DFT results

Calculations on α-Al2BaGe2 with r2SCAN+SOC (remark: The undoped crystal's own electrons and holes change the coefficient by 10 μV/K or more up to 10²⁰ per cm³ at 300 K, up to 10²⁰ at 600 K and up to 10²⁰ at 900 K, and the second set's often at heavier doping and lower temperature too. Those values, of which some even have their sign reversed, hang on the overlap, and on giving electrons and holes the same relaxation time. r2SCAN can close a real gap. HSE06 gives these bands no gap) yield a S (undoped, 300 K) of -8 μV K⁻¹, a S (undoped, 600 K) of -26 μV K⁻¹ and a S (undoped, 900 K) of -30 μV K⁻¹. Calculations on CsGdSeS in P-6m2 with r2SCAN+rVV10 yield a ΔHf of -2.07 eV/atom. Calculations on C18H10Cl2O2Se2 in P2_1/c with HSE06+D3 yield an average nearest-neighbor distance at the 2-coordinate Se site of 1.887 angstrom. With HSE06 hybrid DFT, we obtain for InZnCsCl6 in P312 (remark: doubtful: it includes the strain energy of another functional's geometry) a ΔHf of -1.45 eV/atom. Calculations on KPu4Cl12 in Im-3 with r2SCAN+U yield a n(K 3p) per atom summed over filled states of 6.0, an occupied K 3p band center relative to the Fermi level of -15.20 eV, a n(Pu 6d) per atom summed over filled states of 1.4, a n(Pu 5f) per atom summed over filled states of 5.4, an occupied Pu 5f band center relative to the Fermi level of -1.89 eV and a n(Cl 3p) per atom summed over filled states of 5.4. With revTPSS, we obtain for MnSiO3 clinopyroxene a bulk modulus B0 of 85 GPa. Experiment gives MnSiO3 (P21/c) a bulk modulus of 102 GPa (clinopyroxene P21/c). With r2SCAN meta-GGA, we obtain for Ir2YB2 in Fddd a wavelength of the dip in reflectivity of 690 nm and a R at the reflectance dip of 33 %. With r2SCAN shifted to the HSE06 gap, we obtain for TmBa2SbO6 in Fm-3m (remark: 4f levels left out) a zero-frequency electronic refractive index of 1.93, an optical permittivity ε_opt of 3.73, a RI at 589 nm of 1.96, an Abbe value of 48, an E_onset (direct absorption, α = 1/μm) of 6.04 eV and a computed energy difference ΔE (absorption onset minus band gap) of 0.51 eV. Calculations on La3SiTe2 in Fddd with r2SCAN+rVV10 yield a lanthanum 5d density of states at the Fermi energy per eV per lanthanum atom of 0.57, a lanthanum 4f density of states at the Fermi energy per eV per lanthanum atom of 0.075, a silicon 3p density of states at the Fermi energy per eV per silicon atom of 0.10, a tellurium 5s density of states at the Fermi energy per eV per tellurium atom of 0.002 and a tellurium 5p density of states at the Fermi energy per eV per tellurium atom of 0.059. With r2SCAN+rVV10, we obtain for amorphous Hf65Sc35 oxynitride with 50% N (remark: a learned potential made the glass) an ε∞ of 5.96 and a static dielectric constant ε0 of 26.1. Calculations on La2AgIn in P4/mmm with r2SCAN meta-GGA (remark: metallic, and in good metals electrons carry most of the heat) yield a Pugh's ratio B/G of 2.85, a P-wave velocity VP of 3.27 km s⁻¹, a shear wave velocity of 1.60 km s⁻¹, a Debye velocity of 1.80 km s⁻¹, a θD of 174 K and a theoretical minimum κL of 0.38 W/(m·K). Calculations on Rb4K3AgF8 in R-3m with r2SCAN shifted to the HSE06 gap yield a zero-frequency electronic refractive index of 1.46, an optical permittivity ε_opt of 2.12, a RI at 589 nm of 1.46, a long-wavelength birefringence of 0.000, an optical anisotropy Δn (589 nm) of 0.000 and an Abbe value of 81.